Calculated properties

melt-quenched amorphous La$_{10.8}$Hf$_{9.7}$Al$_{8.9}$Zr$_{7.8}$O$_{59}$N$_{3.8}$; r2SCAN+rVV10 (remark: a learned potential made the glass); material density: 6.35 g/cc
SrCu$_{3}$O$_{4}$ in No. 223; r2SCAN+U; D$_{calc}$: 6.20 g/cc; E$_{compound}$ − E$_{competing}$ phases: 68 meV/atom
amorphous Ge39Ba37Si24 oxide; r2SCAN+rVV10 (remark: a learned potential made the glass); material density: 4.40 g/cc
Ti$_{2}$Zn in No. 63; r2SCAN; D$_{calc}$: 5.56 g/cc